Computed values

Cu3SiSe2S2 in C2
functional: r²SCAN
occupied S 3p band center relative to the Fermi level: -4.24 eV